DFT results

According to LDA, Ba<sub>3</sub>SrPt<sub>4</sub>Ni<sub>4</sub> (space group Pmm2, no. 25) (remark: doubtful: it includes the strain energy of another functional's geometry) has a SrPtNi–BaPtNi mixing energy (Imma endmembers as reference) of 6.488 meV atom⁻¹.